Ba3Ag (P63/mmc) by r2SCAN => volume of the conventional unit cell 450.6 Å³, number of atoms in the cell 8, volume per atom 56.32 Å³
Ba6Zn5 (Immm) by r2SCAN => volume of the conventional unit cell 815.8 Å³, number of atoms in the cell 22
ScBi2TiO6 (R3) by PET-MAD-S 1.6 (machine-learned potential) => volume of the conventional unit cell (hexagonal axes, 30 atoms) 387.9 Å³
ordered TiTa0.5Nb0.5Si4 (C222) by PET-OMat-S (machine-learned potential) => volume of the conventional unit cell 347.4 Å³, number of atoms in the cell 24
TaNbSn (Cmcm) by r2SCAN => volume of the conventional unit cell 227.2 Å³, number of formula units Z 4
Ta2C (R-3m) by r2SCAN => volume of the conventional unit cell (hexagonal axes, 27 atoms) 375.0 Å³
Ta3Sn2PbSe6 (P-62m) by r2SCAN => volume of the conventional unit cell (12 atoms) 288.4 Å³
defect chalcopyrite CdGa2Te4 (I-4) by PBE => volume of the conventional unit cell 468.4 Å³, number of atoms in the cell 14
Ti2NbMo (F-43m) by r2SCAN => volume of the conventional unit cell (16 atoms) 269.9 Å³
PbMgSSe (Pmm2) by PET-MAD-S 1.6 (machine-learned potential) => volume of the conventional unit cell (4 atoms) 104.6 Å³, volume per atom 26.14 Å³
B2 RhGa (Pm-3m) by LDA => volume of the conventional unit cell 26.30 Å³, number of atoms in the cell 2
Ga3AlN2As2 (Cmm2) by MACE-MPA-0 (machine-learned potential) (remark: doubtful: it relaxed to a cell whose proportions differ from the given one's by over 8%) => volume of the conventional unit cell 265.7 Å³, number of formula units Z 2
GeSi8 (P21/m) by HSE06 => volume of the conventional unit cell 376.0 Å³, number of atoms in the cell 18
TaW2MoSi8 (Cmmm) by PET-OMat-S (machine-learned potential) => volume of the conventional unit cell (24 atoms) 333.9 Å³
ordered Cs0.5K0.5O4Br0.5Cl0.5 (R3m) by LDA => volume of the conventional unit cell (hexagonal axes, 36 atoms) 574.4 Å³
NbCo6Cu5 (Cmmm) by SevenNet-l3i5 (machine-learned potential) => volume of the conventional unit cell 282.9 Å³, number of atoms in the cell 24